| compound | symmetry | system | functional | remark | result |
|---|---|---|---|---|---|
| Mn2FeCr3O8 | R-3m | - | HSE | - | calculated bandgap energy 3.05 eV |
| VHTeSe | R3m | - | HSE | - | calculated lowest direct bandgap 1.79 eV; calculated band gap including spin-orbit coupling 1.12 eV; calculated direct band gap with SOC 1.67 eV |
| Sn6InNi4(001) | I-42m | film 14.1 angstroms in thickness | HSE | - | calculated bandgap energy 0.00 eV |
| cubic RhLiO2 | - | - | G0W0 with the Bethe-Salpeter equation (from r2SCAN) | - | calculated G0W0+BSE optical gap 2.41 eV; lowest G₀W₀-BSE excitation energy at Q = 0 2.41 eV; calculated electron–hole binding energy counted in the optical gap E_opt 0.80 eV |
| amorphous Si0.58Al0.24La0.09Ta0.09O1.21N0.45 | - | - | HSE | a learned potential made the glass | calculated E_g including tail states 4.036 eV |
| amorphous (Si3N4)0.625(AlN)0.375 | - | - | r2SCAN+rVV10 | a learned potential made the glass | minimum thermal conductivity at room temperature (Cahill-Pohl model) 1.6 W/(m·K); high-temperature k_min from the Cahill model 2.5 W/(m·K); P-wave velocity V_P 10.0 km s⁻¹; v_T 5.88 km s⁻¹ |
| TiCr3Na3O8 | R-3m | - | r2SCAN+U shifted to the HSE06 gap | - | direct-transition absorption onset at α = 1 × 10⁴ cm⁻¹ 4.26 eV; calculated onset–gap separation (E_onset − E_gap) 0.22 eV; direct-transition absorption onset at α = 10 × 10⁴ cm⁻¹ 4.60 eV; direct contribution to the absorption coefficient at 589 nm 0.00 per μm; photovoltaic efficiency limit of a 0.5 μm film from direct optical transitions 0.0 % |
| CrGdI6 | C2 | - | r2SCAN+U+rVV10 | - | net magnetization 1.25 μB per atom |
| amorphous Si91Al9 oxynitride with 47% N | - | - | r2SCAN with HSE06's shift | a learned potential made the glass | calculated E_g (Tauc) 5.219 eV; refractive index at 633 nm 1.761 |
| O3-type CrNaO2 | - | at T = 600 K | r2SCAN+U | - | frequency at which the normalised accumulated lattice thermal conductivity reaches 50% 159 cm^-1; frequency at which the normalised accumulated lattice thermal conductivity reaches 90% 322 cm^-1 |
| PuAg3Cl8 | C2/m | - | r2SCAN+rVV10 | - | Ag 4d partial density of states at the Fermi level per eV per Ag atom 0.92; Pu 6d partial density of states at the Fermi level per eV per Pu atom 0.068; Pu 5f partial density of states at the Fermi level per eV per Pu atom 0.20; Cl 3p partial density of states at the Fermi level per eV per Cl atom 0.44 |
| NbZrAs | I4/mmm | (001) plane strained biaxially by +1.6% | GGA-PBEsol | - | lowest zone-centre optic mode frequency (negative when imaginary) 108.7 cm^-1 |
| TlMgY | P-62m | - | r²SCAN | - | volume-specific absorption cross-section σ_abs/V of a small sphere in H₂O (400–700 nm) 14 μm²/μm³; volume-specific absorption cross-section σ_abs/V of a small sphere in H₂O (700–1350 nm) 3.5 μm²/μm³ |
| ordered GaAs0.25P0.75(110) | P-43m | outermost layer Ga2P2, subsurface Ga2AsP, from the bulk band edges | HSE | - | surface electron affinity (EA) 3.67 eV |
| Pt2La3Si2N3 | I4/mmm | - | r²SCAN | - | ⟨ε_2^inter⟩ (800–2500 nm) 8.9 |
| CeTlP2S6 | P2_1/c | - | r²SCAN | - | hull distance 0.0 meV per atom; E_coh per atom 4.02 eV atom⁻¹; calculated density 4.04 g/cm3; formation energy with SOC -0.951 eV atom⁻¹ |